First-principles data

According to DFT (PBEsol), SiO2 [P6322] has a cell volume V of 190.7 Å³, a number of atoms in the cell of 12 and a volume per atom of 15.89 Å³.
At the r2SCAN meta-GGA level, Y8Pd2Pt [C2/m] shows a cell volume of 583.7 Å³ and a number of formula units Z of 2.
According to DFT (PBE), Ga3NAs2 [I-4m2, No. 119] has a volume of the conventional unit cell (12 atoms) of 229.9 Å³.
According to r2SCAN meta-GGA, Ti2HgO [R-3m, No. 166] has a unit-cell volume (hexagonal axes, 24 atoms) of 340.3 Å³.
At the SevenNet-0 (machine-learned potential) level, Pb3CdSe2Te2 [R-3m, No. 166] shows a unit cell volume (hexagonal axes) of 734.7 Å³ and a number of atoms in the cell of 24.
At the DFT (PBEsol) level, CuHg2GaTeS3 [Cm, No. 8] shows a unit cell volume (16 atoms) of 378.5 Å³ and a volume per atom of 23.66 Å³.
According to r2SCAN meta-GGA, ordered In0.6Ga0.4As [R3m, No. 160] has a unit cell volume (hexagonal axes) of 786.2 Å³ and a number of atoms in the cell of 30.
At the SevenNet-0 (machine-learned potential) level, Li3Al2GaO6 [C2/m, No. 12] shows a conventional cell volume (24 atoms) of 206.3 Å³ and a volume per atom of 8.595 Å³.
At the DFT-LDA level, La3LuO6 [Cm] shows a conventional cell volume of 294.6 Å³ and a number of atoms in the cell of 20.
According to r2SCAN meta-GGA, LaAgOSe [R-3m, No. 166] has a cell volume (hexagonal axes, Z = 6) of 499.4 Å³.
At the PBE+D3(BJ) level, SrAgAs [P63/mmc, No. 194] shows a cell volume V (Z = 2) of 145.4 Å³.
According to r2SCAN+rVV10, Ba4TaP4 [P42/nmc, No. 137] has a unit cell volume of 577.1 Å³ and a number of formula units Z of 2.
At the PET-OMat-S (machine-learned potential) level, Ba3N2 [P-3m1] shows a unit-cell volume of 158.8 Å³ and a number of formula units Z of 1.
At the r2SCAN+U level, FeF4 [P1] shows a cell volume (15 atoms) of 187.5 Å³.
At the DFT (PBE) level, La4Ru2MnFeSi4 [I-42m, No. 121] shows a volume of the conventional unit cell of 505.7 Å³ and a number of formula units Z of 2.
According to r2SCAN+rVV10, LiSrAlF6 [P-31c] has a volume of the unit cell (18 atoms) of 225.0 Å³.
At the DFT (PBEsol) level, ScAlF6 [R-3, No. 148] shows a volume of the unit cell (hexagonal axes, Z = 3) of 330.2 Å³.
At the HSE06 hybrid DFT level, NaGeAs [P63mc, No. 186] shows a unit-cell volume (6 atoms) of 141.6 Å³.
According to r2SCAN meta-GGA, Zn3SeTe2 [Cc] has a unit cell volume of 635.7 Å³ and a number of atoms in the cell of 24.
At the PET-OMat-S+D3(BJ) (machine-learned potential) level, beta-Si3N4 shows a volume of the unit cell of 146.1 Å³, a number of atoms in the cell of 14 and a volume per atom of 10.44 Å³.
According to PET-OMat-S (machine-learned potential), D022 NbAl3 [I4/mmm, No. 139] has a conventional cell volume of 128.2 Å³ and a number of formula units Z of 2.
According to HSE06+D3, B2S2O9 [C2, No. 5] has a volume of the conventional unit cell of 278.7 Å³ and a number of atoms in the cell of 26.
At the r2SCAN meta-GGA level, GaGe3C3N [Pm] shows a unit-cell volume (Z = 1) of 94.30 Å³ and a volume per atom of 11.79 Å³.
At the EAM (force field) level, TiWAl2Co2 [C2221, No. 20] shows a conventional cell volume of 352.4 Å³ and a number of atoms in the cell of 24.